Computed values

Crystal	Space group	Theory	Remark	Result
Mn4Co4CN	P4/mmm	DFT (r2SCAN)	doubtful	cell volume V (Z = 1) 114.3 Å³
NiFe2TiO6	R3	hybrid DFT (HSE06)	-	unit-cell volume (hexagonal axes, Z = 3) 301.5 Å³
SrCaFeNbO6	Cc	DFT (r2SCAN)	-	volume of the conventional unit cell (Z = 8) 974.4 Å³; volume per atom 12.18 Å³
CsHgSbSe3	Cmc21	PET-OMat-S (machine-learned potential)	-	cell volume 820.3 Å³; number of atoms in the cell 24; volume per atom 34.18 Å³
HfMn3Pt12	P4/mmm	DFT (r2SCAN)	-	unit cell volume 244.0 Å³; number of atoms in the cell 16
Sc2Rh6B	Fm-3m	HISS	-	unit cell volume (36 atoms) 496.0 Å³
hcp ruthenium	-	SCAN	-	cell volume (2 atoms) 26.77 Å³
ScHfGe	P4/nmm	DFT (r2SCAN)	-	unit-cell volume (Z = 2) 122.8 Å³; volume per atom 20.47 Å³
rock-salt scandium nitride	Fm-3m	DFT (LDA)	-	unit-cell volume 86.85 Å³; number of formula units Z 4
HfAu	P4/nmm	AM05	-	cell volume V 74.96 Å³; number of atoms in the cell 4
Ag3InGa2O6	C2/m	r2SCAN+D4	-	volume of the unit cell (Z = 2) 304.6 Å³
LaIr2B2	Fddd	DFT (r2SCAN)	-	volume of the unit cell 613.2 Å³; number of formula units Z 8
WZ gallium arsenide	-	DFT (r2SCAN)	-	volume of the unit cell (Z = 2) 91.00 Å³
Sr2MnIn2O6	I4/mmm	PBE+U	-	unit cell volume (22 atoms) 323.6 Å³
Mo6GeSi	Pm-3	DFT (r2SCAN)	-	unit cell volume (8 atoms) 118.4 Å³
Ga3B4As4Sb3	R3m	DFT (r2SCAN)	-	cell volume (hexagonal axes) 814.3 Å³; number of formula units Z 3